Within r2SCAN+rVV10, hexagonal CuAlO₂(101̄0) grown on Ba₃As₂O₈(011̄5) is found to have a work of separation per unit area of 1.12 J/m^2, a shortest interatomic distance across the interface of 1.93 Å and a potential step due to the interface dipole of 1.35 eV.
Within r2SCAN+rVV10, NbRuSb(110) grown on KSmS₂(101̄4) is found to have a work of separation per unit area of 0.96 J/m^2, a shortest interatomic distance across the interface of 2.51 Å and a potential step due to the interface dipole of 0.96 eV.
Within r2SCAN+rVV10, InTe(100) grown on LiO(101̄2) (remark: this method failed a lab check: work of separation) is found to have a work of separation per unit area of 0.68 J/m^2.
Pm-3m NdCd(111) on Fm-3m HfO2(111) was studied in r2SCAN+rVV10 (remark: this method failed a lab check: work of separation), where its work of separation per unit area equals 1.03 J/m^2.
Na₂O(111) grown on Ca₃AsN(110) was studied in r2SCAN+rVV10, where its work of separation per unit area equals 0.926 J/m^2, its shortest interatomic distance across the interface equals 2.17 Å and its potential step due to the interface dipole equals -0.743 eV.
Fm-3m Ni(111) on C2/m In2Si2O7(010) was studied in r2SCAN+rVV10 (remark: this method failed a lab check: work of separation), where its work of separation per unit area equals 1.97 J/m^2.
Cd(0001) bonded to WC-terminated ζ-Fe2N-structured W₂C(110) was studied in r2SCAN+rVV10, where its interface separation energy equals 2.07 J/m^2, its Wad (capped at 2γ_metal) equals 0.92 J/m^2, its wetting angle θ equals 0 ° and its interface distance d_int equals 1.87 Å.
CdSnP₂(101) grown on CuInSe₂(101), lattice match 2 was studied in r2SCAN+rVV10, where its work of separation per unit interface area equals 0.98 J/m^2, its shortest interatomic distance across the interface equals 2.17 Å and its interface dipole barrier equals -0.21 eV.
CuAl(101̄) grown on cubic ZnS(110) was studied in r2SCAN+rVV10 (remark: this method failed a lab check: work of separation), where its work of separation per unit area equals 0.964 J/m^2.
Cu(100) grown on MgAu(100), lattice match 3 was studied in r2SCAN+rVV10, where its work of separation per unit area equals 2.67 J/m^2, its shortest interatomic distance across the interface equals 2.43 Å and its ΔΦ (film relative to the substrate) equals -0.190 eV.
SrWO₄(001) grown on GaAs(110), lattice match 2 was studied in r2SCAN+rVV10, where its work of separation per unit area equals 0.553 J/m^2, its shortest interatomic distance across the interface equals 2.06 Å and its potential step due to the interface dipole equals -0.712 eV.
Within r2SCAN+rVV10, Sn(100) bonded to MoSi-terminated A15-structured Mo₃Si(001) is found to have an interface separation energy of 1.96 J/m^2, a Wad (capped at 2γ_metal) of 1.19 J/m^2, a wetting angle θ of 0 ° and an interface distance d_int of 2.39 Å.
Within r2SCAN+rVV10, P63/mmc Mg(0001) on Cmcm CrB(010), fit 3 is found to have a work of separation per unit area of 3.35 J/m^2, a shortest interatomic distance across the interface of 2.46 Å and a ΔΦ (film relative to the substrate) of -0.337 eV.
Within r2SCAN+rVV10, Ni(111) grown on trigonal La₂O₃(0001) (remark: this method failed a lab check: work of separation) is found to have a work of separation per unit area of 1.27 J/m^2.
Im-3m Cs(111) on Fd-3m ScNi2(111) was studied in r2SCAN+rVV10, where its work of separation per unit area equals 1.32 J/m^2, its shortest interatomic distance across the interface equals 3.52 Å and its ΔΦ (film relative to the substrate) equals -2.75 eV.
La₂Zr₂O₇(110) grown on ScNiSb(110) was studied in r2SCAN+rVV10, where its work of separation per unit area equals 0.940 J/m^2, its shortest interatomic distance across the interface equals 2.00 Å and its potential step due to the interface dipole equals -1.29 eV.
Within r2SCAN+rVV10, I-42d AgGaTe2(101) on P63mc GaN(11-20) is found to have a work of separation per unit area of 0.791 J/m^2, a shortest interatomic distance across the interface of 1.95 Å and a potential step due to the interface dipole of 0.203 eV.
TaB(010) grown on LaZn(110) was studied in r2SCAN+rVV10, where its work of separation per unit area equals 3.74 J/m^2, its shortest interatomic distance across the interface equals 2.53 Å and its ΔΦ (film relative to the substrate) equals 1.47 eV.
Within r2SCAN+rVV10, SrF₂(111) grown on BeS(111)B is found to have a work of separation per unit area of 0.818 J/m^2, a shortest interatomic distance across the interface of 1.52 Å and a potential step due to the interface dipole of -1.54 eV.
GaAs(110) grown on KTaO₃(110) was studied in r2SCAN+rVV10, where its work of separation per unit area equals 0.977 J/m^2, its shortest interatomic distance across the interface equals 1.99 Å and its potential step due to the interface dipole equals 1.23 eV.
Within r2SCAN+rVV10, LaVO₄(010) grown on InGaP₂(112) [zincblende (110)] is found to have a work of separation per unit area of 0.82 J/m^2, a shortest interatomic distance across the interface of 2.00 Å and a potential step due to the interface dipole of -0.64 eV.
Within r2SCAN+rVV10, t-ZrO₂(001) grown on Zr₃GeO₈(001) is found to have a work of separation per unit area of 3.25 J/m^2, a shortest interatomic distance across the interface of 2.13 Å and a potential step due to the interface dipole of 0.258 eV.
Within r2SCAN+rVV10, Sr₃BiN(110) grown on InSb(110) is found to have a work of separation per unit area of 0.67 J/m^2, a shortest interatomic distance across the interface of 2.13 Å and a potential step due to the interface dipole of -2.55 eV.
fcc Co(100) grown on TaC(100) was studied in r2SCAN+rVV10, where its work of separation per unit area equals 2.97 J/m^2, its shortest interatomic distance across the interface equals 1.99 Å and its ΔΦ (film relative to the substrate) equals 0.82 eV.